Task: estimate the r2SCAN, harmonic, at constant volume result for Sc3ZrN4 in Pm-3m (element: Zr).
Answer: harmonic vibrational heat capacity at 298 K calculated with r2SCAN 150.4 J/(mol K)

Q: What does r2SCAN, harmonic, at constant volume give for Ni5CoS8 in R-3m?
A: The harmonic vibrational heat capacity at 298 K calculated with r2SCAN is 301 J/(mol K).

Q: What does r2SCAN+rVV10, harmonic, at constant volume give for BiClF2 in P21/m?
A: The harmonic vibrational heat capacity at 298 K calculated with r2SCAN is 91.6 J/(mol K).

Task: estimate the r2SCAN+rVV10, harmonic, at constant volume result for orthorhombic Zn2Ni4Y3 in #38.
Answer: harmonic vibrational heat capacity at 298 K calculated with r2SCAN 216.0 J/(mol K)

Task: estimate the r2SCAN, harmonic, at constant volume result for orthorhombic PdBaGe2 in #63.
Answer: harmonic vibrational heat capacity at 298 K calculated with r2SCAN 96.8 J/(mol K)

Task: estimate the r2SCAN, harmonic, at constant volume result for ThSi2-type yttrium disilicide (YSi2).
Answer: harmonic vibrational heat capacity at 298 K calculated with r2SCAN 67.2 J/(mol K)

Q: What does r2SCAN+rVV10, harmonic, at constant volume give for monoclinic In2Rb2As2O in #12?
A: The harmonic vibrational heat capacity at 298 K calculated with r2SCAN is 165.2 J/(mol K).

Q: What does r2SCAN, harmonic, at constant volume give for triclinic Nb6MgO16 in #1?
A: The harmonic vibrational heat capacity at 298 K calculated with r2SCAN is 426 J/(mol K).

Task: estimate the r2SCAN, harmonic, at constant volume result for tetragonal Sr2Ba2NaSiS4 in #82.
Answer: harmonic vibrational heat capacity at 298 K calculated with r2SCAN 236 J/(mol K)

Q: What does r2SCAN+rVV10, harmonic, at constant volume give for monoclinic B37N35 in #6?
A: The harmonic vibrational heat capacity at 298 K calculated with r2SCAN is 706 J/(mol K).

Task: estimate the r2SCAN, harmonic, at constant volume result for W3Si4 in I4/mmm.
Answer: harmonic vibrational heat capacity at 298 K calculated with r2SCAN 150.5 J/(mol K)

Task: estimate the r2SCAN, harmonic, at constant volume result for ZnAl2GeN4 in Pmn21.
Answer: harmonic vibrational heat capacity at 298 K calculated with r2SCAN 129.6 J/(mol K)

Task: estimate the r2SCAN, harmonic, at constant volume result for orthorhombic NiNbB3 in #63.
Answer: harmonic vibrational heat capacity at 298 K calculated with r2SCAN 85.5 J/(mol K)

Q: What does r2SCAN, harmonic, at constant volume give for MoSi2-type FeAl2 in I4/mmm?
A: The harmonic vibrational heat capacity at 298 K calculated with r2SCAN is 63.0 J/(mol K).

Task: estimate the r2SCAN, harmonic, at constant volume result for ZnSnBi2 in I-42d.
Answer: harmonic vibrational heat capacity at 298 K calculated with r2SCAN 97.2 J/(mol K)

Task: estimate the r2SCAN, harmonic, at constant volume result for orthorhombic WTi3N6 in #36.
Answer: harmonic vibrational heat capacity at 298 K calculated with r2SCAN 176 J/(mol K)

Q: What does r2SCAN, harmonic, at constant volume give for cubic Zn3Nb3N in #227?
A: The harmonic vibrational heat capacity at 298 K calculated with r2SCAN is 155.4 J/(mol K).

Q: What does r2SCAN+rVV10, harmonic, at constant volume give for Ti8OsCu2Te in C2/m (element: Cu)?
A: The harmonic vibrational heat capacity at 298 K calculated with r2SCAN is 276 J/(mol K).

Q: What does r2SCAN+rVV10, harmonic, at constant volume give for Bi6TeO12 in R-3?
A: The harmonic vibrational heat capacity at 298 K calculated with r2SCAN is 395 J/(mol K).

Q: What does r2SCAN, harmonic, at constant volume give for Zr2AlN in P63/mmc (element: Al)?
A: The harmonic vibrational heat capacity at 298 K calculated with r2SCAN is 84.8 J/(mol K).

Q: What does r2SCAN, harmonic, at constant volume give for trigonal Ti9O2N4 in #165?
A: The harmonic vibrational heat capacity at 298 K calculated with r2SCAN is 286 J/(mol K).

Task: estimate the r2SCAN, harmonic, at constant volume result for ZnAl2Se4 in I-4.
Answer: harmonic vibrational heat capacity at 298 K calculated with r2SCAN 158.9 J/(mol K)

Q: What does r2SCAN, harmonic, at constant volume give for TiW4Si3 in I4/mcm?
A: The harmonic vibrational heat capacity at 298 K calculated with r2SCAN is 175.2 J/(mol K).

Q: What does r2SCAN, harmonic, at constant volume give for hexagonal Ru3Co in #194?
A: The harmonic vibrational heat capacity at 298 K calculated with r2SCAN is 92.4 J/(mol K).